| Crystal | Space group | Case | Method | Static dielectric constant |
|---|---|---|---|---|
| BaPdTe | P6₃/mmc, #194 | - | r2SCAN and r2SCAN+rVV10 | 16 |
| Cr₂Se₄V | C2/m, #12 | - | r2SCAN and HSE06 | 12 |
| Cd₂O₅U | C2/c, #15 | - | DFT (r2SCAN) | 14 |
| Al₂S₄Sr | I422, #97 | +1.6% biaxial strain in the (110) plane, other dimensions held | r2SCAN+D3(BJ) | 9 |
| HfO₄Zn₂ | Imma, #74 | - | DFT (PBEsol) | 18 |
| BaCu₂S₄Sn | C2, #5 | - | DFT (r2SCAN) | 10 |
| AlI₃O₉ | P6₃, #173 | - | DFT (r2SCAN) | 8 |
| As₂BaMgSr | Cmc2₁, #36 | - | r2SCAN and r2SCAN+rVV10 | 15 |